First-principles data

Within AM05, SrHOCl [P6_3mc] (remark: doubtful: it includes the strain energy of another functional's geometry) is found to have a ΔE relative to C2/m of -5.94 meV per atom.
Within HSE06+D3(BJ), AsSb [P21/m] (remark: doubtful: it includes the strain energy of another functional's geometry) is found to have a ΔE relative to C2/m of 127.7 meV per atom.